Calculated properties

With r2SCAN, we obtain for KUO2S (space group P4mm) a m*_DOS (electrons) of 8.3 m_e, an effective density of states at the conduction band edge at 300 K of 6.1e+20 per cm³, an energy distance to the next-lowest conduction band with the same spin orientation of 0.05 eV, a density-of-states mass md* for holes of 46 m_e, an effective density of states for holes at T = 300 K of 7.9e+21 per cm³ and a ΔE to next VB (same spin) of 0.68 eV.

Calculations on Rb3LiCr2O8 (space group P-3m1) with r2SCAN yield a m*_DOS (electrons) of 15 m_e, an effective density of states at the conduction band edge at 300 K of 1.4e+21 per cm³, a ΔE to next CB of 0.00 eV, an effective mass of a hole (m*h) of 6.2 m_e, a density-of-states mass md* for holes of 17 m_e and an effective density of states for holes at T = 300 K of 1.8e+21 per cm³.